Computed values

| compound | space group | theory | result |
|---|---|---|---|
| CdSr4O5 | C2/m | PET-MAD-S 1.6 (machine-learned potential) | conventional cell volume 325.4 Å³; number of formula units Z 2 |
| Ag2AlSn3Ge3 | Pmma | DFT-r2SCAN | unit-cell volume 1782 Å³; number of atoms in the cell 72 |